With DFT-r2SCAN, we obtain for Pd3Au3Al (Cmmm) a ρλ figure of merit along the worst transport axis of 16.5 ×10⁻¹⁶ Ω m².
Calculations on Mg2TiAu3 (P4/mmm) with DFT-r2SCAN yield a ρλ figure of merit along the worst transport axis of 22.6 ×10⁻¹⁶ Ω m².
Calculations on Y3Mg3RhAu2 (P-62m) with DFT-r2SCAN yield a ρλ figure of merit along the worst transport axis of 23.4 ×10⁻¹⁶ Ω m².
With r²SCAN+rVV10, we obtain for Ba2Pd3AgSb4 (P-4m2) a ρλ figure of merit along the worst transport axis of 31.5 ×10⁻¹⁶ Ω m².